Calculated properties

crystal & space group & theory & remark & result \\
\hline
AuAgCu & I4mm & HISS+SOC & - & unit cell volume 93.99 Å³; number of formula units Z 2; volume per atom 15.66 Å³ \\
TiPtSi & P-62m & PET-OMat-S (machine-learned potential) & - & unit cell volume 135.4 Å³; number of formula units Z 3; volume per atom 15.05 Å³ \\
LiPd & P-6m2 & DFT (PBE) & - & unit cell volume 28.16 Å³; number of formula units Z 1; volume per atom 14.08 Å³ \\
MgCd3Te4 & Pmm2 & DFT (PBEsol) & - & unit cell volume 271.7 Å³; number of formula units Z 1 \\
SrAgO2 & P4/mmm & vdW-DF & - & unit cell volume (Z = 1) 64.02 Å³; volume per atom 16.00 Å³ \\
SnMo3S8 & P-6m2 & GFN1-xTB (tight binding) & doubtful: it relaxed to a cell whose proportions differ from the given one's by over 8% & unit cell volume (Z = 1) 210.1 Å³ \\
KCoMnAs2 & I-4m2 & DFT (PBEsol) & - & unit cell volume (Z = 2) 193.8 Å³ \\
GaAlSeS & P3m1 & r2SCAN+D3(BJ) & - & unit cell volume 92.36 Å³; number of formula units Z 1 \\
CrTiH5 & Immm & DFT (PBEsol) & - & unit cell volume 121.2 Å³; number of formula units Z 2; volume per atom 8.659 Å³ \\
CsAgBiF6 & P1 & r2SCAN meta-GGA & - & unit cell volume 167.3 Å³; number of atoms in the cell 9 \\
Nb5MoC3N3 & P3m1 & MS0 & - & unit cell volume 128.2 Å³; number of atoms in the cell 12 \\
GST124 & I-4m2 & MACE-MPA-0 (machine-learned potential) & - & unit cell volume (Z = 2) 449.2 Å³; volume per atom 32.09 Å³ \\
AgF4 & R-3 & DFT (PBE) & - & unit cell volume (hexagonal axes) 737.1 Å³; number of formula units Z 9; volume per atom 16.38 Å³ \\
NaPb2ScO6 & R3 & r2SCAN meta-GGA & - & unit cell volume (hexagonal axes) 398.4 Å³; number of formula units Z 3 \\
Ca3WInAs5 & P-1 & r2SCAN meta-GGA & - & unit cell volume (40 atoms) 984.8 Å³ \\
chromium diphosphide & P-6m2 & MS2 & - & unit cell volume 42.59 Å³; number of atoms in the cell 3 \\